Calculated properties

With DFT (PBE), we obtain for orthorhombic VZr3N4 (Cmmm, No. 65) (remark: another spin order may be lower) a magnetic moment of 1.45 μB per formula unit. Calculations on BaPdIn2Si (I4mm) with DFT (r2SCAN) yield a magnetic moment of 0.00 μB per formula unit. With revPBE, we obtain for trigonal KEuPt2As2 (P-3m1, No. 164) (remark: another spin order may be lower) a magnetic moment of 6.53 μB per formula unit. With DFT (r2SCAN), we obtain for Cu4Au5Al (P4/m) a magnetic moment of 0.00 μB per formula unit.